We ran PBEsol, with HSE06's band energies on orthorhombic AlHoO3 and found that its momentum relaxation time τm of electrons is 8 fs, its μe (best axis, full e–ph matrix elements) is 12 cm²/Vs, its magnitude of the Seebeck coefficient at an electron concentration of 10¹⁸ cm⁻³ in that model is 560 uV/K, its n-type density-of-states effective mass from HSE06 bands is 2.74 m_e and its electron mobility weighted by the density-of-states effective mass to the power 3/2 is 38 cm²/Vs.